With DFT-r2SCAN, we obtain for WCo3 (P-6m2, no. 187) an ε2 at 3 eV excluding the intraband (Drude) term of 21 and an ε2 at 5 eV excluding the intraband (Drude) term of 7.5.
Calculations on YPdGe2 (Immm) with DFT-r2SCAN yield an ε2 at 3 eV excluding the intraband (Drude) term of 14 and an ε2 at 5 eV excluding the intraband (Drude) term of 9.0.
Calculations on Sc4AlGeN2 (P-6m2) with DFT-r2SCAN yield an ε2 at 0.5 eV excluding the intraband (Drude) term of 28, an ε2 at 0.75 eV excluding the intraband (Drude) term of 25, an ε2 at 1 eV excluding the intraband (Drude) term of 28, an ε2 at 1.25 eV excluding the intraband (Drude) term of 33, an ε2 at 1.5 eV excluding the intraband (Drude) term of 17 and an ε2 at 2 eV excluding the intraband (Drude) term of 11.
Calculations on Ca2MgZn3 (P6_3/mmc, no. 194) with DFT-r2SCAN yield an ε2 at 0.5 eV excluding the intraband (Drude) term of 95, an ε2 at 0.75 eV excluding the intraband (Drude) term of 60, an ε2 at 1 eV excluding the intraband (Drude) term of 44, an ε2 at 1.25 eV excluding the intraband (Drude) term of 26, an ε2 at 1.5 eV excluding the intraband (Drude) term of 18 and an ε2 at 2 eV excluding the intraband (Drude) term of 9.2.